Computed values

DFT (LDA) gives CoGeMn2 (F-43m) (at a pressure of 16 GPa) an electronic density of states near the Fermi level (within about 0.2 eV) of 0.866 states/eV per atom, a mean Fermi speed of 1.370 10⁵ m/s, a spin polarization near the Fermi level of 83.15 % and a largest local spin magnetic moment μ_spin of 2.286 Bohr magnetons.

DFT-PBEsol gives CCrGaV (P63mc) an electronic density of states near the Fermi level (within about 0.2 eV) of 0.745 states/eV per atom.